{"compound": "tetragonal Fe2NiB", "space_group": "I-4", "method": "DFT (r2SCAN)", "nearest-neighbour Ni–B distance [angstrom]": 2.11, "nearest-neighbour Fe–B distance [angstrom]": 2.15}
{"compound": "tetragonal V4GaGe", "space_group": "P4/mmm", "method": "DFT (r2SCAN)", "d_NN(V–V) [angstrom]": 2.58, "nearest-neighbour V–Ge distance [angstrom]": 2.64, "nearest-neighbour V–Ga distance [angstrom]": 2.68}
{"compound": "monoclinic Sc4Pd2Pt3", "space_group": "C2/m", "method": "DFT (r2SCAN)", "nearest-neighbour Sc–Pt distance [angstrom]": 2.67, "nearest-neighbour Sc–Pd distance [angstrom]": 2.74}
{"compound": "monoclinic Y2Cu2Al3", "space_group": "C2/m", "method": "DFT (r2SCAN)", "nearest-neighbour Cu–Al distance [angstrom]": 2.48, "nearest-neighbour Y–Cu distance [angstrom]": 2.93}
{"compound": "Ca3Pt2Si4", "space_group": "C2/m", "method": "DFT (r2SCAN)", "nearest-neighbour Pt–Si distance [angstrom]": 2.32, "nearest-neighbour Ca–Si distance [angstrom]": 3.17}
{"compound": "FeTiO4", "space_group": "I-4m2", "method": "r2SCAN+U", "nearest-neighbour Fe–O distance [angstrom]": 1.92, "nearest-neighbour Ti–O distance [angstrom]": 1.94}
{"compound": "tetragonal La10Sn4N3", "space_group": "I4/mmm", "method": "DFT (r2SCAN)", "nearest-neighbour La–N distance [angstrom]": 2.51, "nearest-neighbour La–Sn distance [angstrom]": 3.35}
{"compound": "rhombohedral K2Cu3ZnF12", "space_group": "R-3m", "method": "DFT (r2SCAN)", "nearest-neighbour Cu–F distance [angstrom]": 1.88, "nearest-neighbour Zn–F distance [angstrom]": 2.01, "nearest-neighbour K–F distance [angstrom]": 2.90}
{"compound": "monoclinic C15H20N2O2", "space_group": "C2", "method": "r2SCAN+rVV10", "nearest-neighbour H–O distance [angstrom]": 0.97, "nearest-neighbour H–N distance [angstrom]": 1.01, "nearest-neighbour C–H distance [angstrom]": 1.08, "nearest-neighbour C–O distance [angstrom]": 1.27, "d_NN(C–C) [angstrom]": 1.33, "nearest-neighbour C–N distance [angstrom]": 1.36}
{"compound": "tetragonal In11Se16", "space_group": "P-4m2", "method": "r2SCAN+rVV10", "nearest-neighbour In–Se distance [angstrom]": 2.60}
{"compound": "tetragonal Hf9TiIn2", "space_group": "P4/mmm", "method": "DFT (r2SCAN)", "d_NN(Hf–Hf) [angstrom]": 3.08, "nearest-neighbour Hf–Ti distance [angstrom]": 3.08, "nearest-neighbour Hf–In distance [angstrom]": 3.12}
{"compound": "K2LaCeO4", "space_group": "P2/m", "method": "r2SCAN+U", "nearest-neighbour Ce–O distance [angstrom]": 2.43, "nearest-neighbour La–O distance [angstrom]": 2.45, "nearest-neighbour K–O distance [angstrom]": 2.85}